First-principles data

With PET-MAD-S 1.6 (machine-learned potential), we obtain for Ca2Zn4SiGe3 in Amm2 a volume of the conventional unit cell (20 atoms) of 377.9 Å³.